DFT (r2SCAN) predicts that Sc5YO9 (P3m1) has a cell volume V of 171.3 Å³ and a number of formula units Z of 1.